Calculated properties

r2SCAN+rVV10 gives AgBiSCl2 [Cmcm] a cell volume V (Z = 4) of 473.8 Å³ and a volume per atom of 23.69 Å³.